DFT results

Task: estimate the r2SCAN+SOC result for MgLaSn intermetallic (space group Fmmm).
Answer: unit cell volume (Z = 8) 695.5 Å³ and volume per atom 28.98 Å³

Task: estimate the r2SCAN result for the barium lanthanum ruthenium oxide Ba3LaRuO6 (space group R-3c).
Answer: unit-cell volume (hexagonal axes, Z = 6) 1112 Å³

Task: estimate the PBE result for the barium bismuth indium selenide Ba2BiInSe5 (space group Cmc21).
Answer: unit cell volume 1135 Å³ and number of formula units Z 4

Task: estimate the r2SCAN+rVV10 result for Sc2Si2N4Se (space group P4/n).
Answer: unit-cell volume (36 atoms) 540.7 Å³ and volume per atom 15.02 Å³

Task: estimate the rSCAN result for HfPd intermetallic (space group P4/nmm).
Answer: cell volume 72.19 Å³, number of atoms in the cell 4 and volume per atom 18.05 Å³

Q: What does r2SCAN+rVV10 give for PtTeCl (space group P42/mmc)?
A: The unit cell volume is 308.3 Å³ and the number of atoms in the cell is 12.

Task: estimate the SevenNet-0 (machine-learned potential) result for EuCa intermetallic (space group P4/mmm) (remark: not the ground state).
Answer: conventional cell volume (Z = 1) 86.29 Å³ and volume per atom 43.15 Å³

Task: estimate the PBEsol result for La2Ag2SiSn (space group P3m1).
Answer: unit cell volume 144.4 Å³ and number of formula units Z 1

Task: estimate the r2SCAN+U result for MnCsHP3O10 (space group C2).
Answer: unit cell volume (Z = 2) 469.1 Å³

Q: What does HSE06 give for Zn4HgO5 (space group I4/m)?
A: The unit cell volume is 214.9 Å³, the number of atoms in the cell is 20 and the volume per atom is 10.74 Å³.

Q: What does PET-OMat-S (machine-learned potential) give for the zinc manganese tin oxide ZnMn2SnO6 (space group R3)?
A: The volume of the unit cell (hexagonal axes, Z = 3) is 340.3 Å³.

Task: estimate the r2SCAN+U result for the sodium iron oxide Na3Fe5O9 (space group C2/c).
Answer: cell volume 858.8 Å³ and number of formula units Z 4

Task: estimate the r2SCAN+U result for the silver gold vanadium oxide AgAuV2O6 (space group C2/c).
Answer: conventional cell volume 594.8 Å³ and number of formula units Z 4

Task: estimate the r2SCAN result for SnVTi2C2Sb (space group P3m1).
Answer: volume of the unit cell 112.3 Å³ and number of formula units Z 1

Q: What does r2SCAN give for the iridium oxide IrO3 (space group R-3c)?
A: The unit cell volume (hexagonal axes) is 255.4 Å³ and the number of formula units Z is 6.

Q: What does PET-MAD-S 1.6 (machine-learned potential) give for the tungsten molybdenum oxide WMoO6 (space group P21/m)?
A: The unit cell volume is 225.3 Å³ and the number of formula units Z is 2.